Computed values

crystal & symmetry & method & result \\
\hline
Cs$_{2}$AuCuO$_{2}$ & C2/m & DFT (PBEsol) & volume of the unit cell 329.1 Å³; number of formula units Z 2 \\
Cs2NaYCl6 & Fm-3m & PET-OMAD-S+D3(BJ) (machine-learned potential) & volume of the unit cell 1151 Å³; number of atoms in the cell 40 \\